First-principles data

HISS run on LiZrSe2 in P-3m1, no. 164 finished: volume of the unit cell = 79.63 Å³, number of formula units Z = 1, volume per atom = 19.91 Å³
GFN1-xTB (tight binding) run on NbSi3C2Ge2 in P3m1, no. 156 finished: conventional cell volume (Z = 1) = 133.1 Å³
DFT-LDA run on ordered In0.25Al0.75P in Amm2, no. 38 finished: cell volume V (16 atoms) = 338.0 Å³
OFR2 run on chalcopyrite silver indium selenide finished: volume of the unit cell (16 atoms) = 438.7 Å³, volume per atom = 27.42 Å³
HSE06 hybrid DFT run on CaSn2Te3 in Immm, no. 71 finished: volume of the unit cell (Z = 2) = 390.5 Å³
r2SCAN meta-GGA run on Mg2PH in R-3m, no. 166 finished: cell volume V (hexagonal axes) = 243.4 Å³, number of atoms in the cell = 12
r2SCAN+U run on Mg6Ni3Mn2O12 in C2, no. 5 finished: volume of the unit cell = 446.7 Å³, number of formula units Z = 2
GGA-PBEsol run on InGaAs2 in I-42d finished: volume of the conventional unit cell = 404.3 Å³, number of formula units Z = 4